WC predicts that CaAgBi (space group F-43m) has a unit-cell volume of 323.1 Å³, a number of formula units Z of 4 and a volume per atom of 26.93 Å³. SCAN predicts that Ca2ZnMnO5 (space group Ima2) has a unit cell volume of 419.4 Å³ and a number of atoms in the cell of 36.